Computed values

crystal & symmetry & theory & unit cell volume [Å³] & number of atoms in the cell & volume per atom [Å³] \\
\hline
CoRu2Cu & P4/mmm & r²SCAN-L & 50.31 & 4 & 12.58 \\